Simulation summary

crystal  symmetry  system  functional  remark  result
Bi6TaO12  R-3  -  DFT-r2SCAN  -  Bi 6s orbital occupancy per atom 1.7; band center ε_6s − EF of occupied Bi states -7.97 eV; Bi 6p orbital occupancy per atom 1.3; band center ε_6p − EF of occupied Bi states -3.57 eV; Ta 5d orbital occupancy per atom 2.3; band center ε_5d − EF of occupied Ta states -3.71 eV
monoclinic ZrO2  -  nearest-neighbor Sr_Zr–Ga_Zr pair  DFT-HSE06  the host may rearrange around Ga_Zr–Sr_Zr(0); the host may rearrange around Ga_Zr(+2); the host may rearrange around Sr_Zr(+2)  binding energy Eb for Fermi level at the host's own trapped hole's level (energy released on pairing) 0.53 eV
Rb6(AsF6)F6  R-3, #148  -  DFT-HSE06  -  calculated bandgap Eg for a single spin orientation 6.75 eV
PdVSe4  R-3m  -  DFT-r2SCAN  -  shear modulus G 11 GPa; Young's modulus of elasticity 30 GPa
MnPt2 intermetallic  Immm, #71  -  PET-OMat-S (machine-learned potential)  not the ground state  Hill shear modulus 60.77 GPa; modulus of elasticity (Hill average) 157.0 GPa; Poisson's ratio νH in the Hill approximation 0.291; vL (polycrystal) 3.546 km/s; shear sound speed (polycrystalline) 1.924 km/s; θD from the mean sound velocity 259.1 K
LaYPdAg intermetallic  Amm2, #38  -  DFT-r2SCAN  -  Pd 4d orbital occupancy per atom 9.3; band center ε_4d − EF of occupied Pd states -3.26 eV; Ag 4d orbital occupancy per atom 9.7; band center ε_4d − EF of occupied Ag states -5.58 eV
Au7Si (gold silicide)  Fm-3m, #225  -  vdW-DF-cx  -  N(E) within ~0.2 eV of EF 0.279 states/eV per atom
Sr2NiAuN (strontium nickel gold nitride)  P4/mmm, #123  -  DFT-r2SCAN  -  D(EF) 0.46 per eV per atom